DFT results

compound; symmetry; functional; result
lanthanum platinum antimonide LaPtSb; F-43m; r²SCAN; cell volume (Z = 4) 319.4 Å³
Cs2ZrCl4Br2; C2/m; MACE-MPA-0 (machine-learned potential); "cell volume 648.4 Å³; number of formula units Z 2"
TiIrAl5 intermetallic; P4/mmm; SCAN; cell volume (Z = 1) 111.8 Å³
Ta2Ni9Ir intermetallic; P-1; r²SCAN; "cell volume 143.5 Å³; number of atoms in the cell 12"
4H-Ge; P63/mmc; r²SCAN; cell volume (8 atoms) 182.5 Å³
tantalum niobium germanide Ta2NbGe2; P4/mbm; r2SCAN+SOC; "cell volume 165.7 Å³; number of atoms in the cell 10; volume per atom 16.57 Å³"
C6H2Cl4; P21/c; rVV10; "cell volume 372.1 Å³; number of formula units Z 2; volume per atom 15.50 Å³"
HgSn3; P63/mmc; r²SCAN; "cell volume 211.5 Å³; number of formula units Z 2"